DFT results

Within r2SCAN+U, monoclinic rubidium barium plutonium oxide (Rb$_3$Ba$_2$PuO$_6$) (C2/m) is found to have a V/N of 20 Å³/atom.